Calculated properties

Calculations on Ca2 I6 Mn1 (No. 148) with r2SCAN+U+rVV10 yield a nearest neighbours (Mn–I) of 2.95 Å and a nearest neighbours (Ca–I) of 3.12 Å.

Calculations on Mg3Au4Zn7 (C2/m) with r²SCAN yield a nearest neighbours (Au–Zn) of 2.59 Å, a nearest neighbours (Zn–Zn) of 2.59 Å, a nearest neighbours (Mg–Zn) of 2.77 Å and a nearest neighbours (Mg–Au) of 2.78 Å.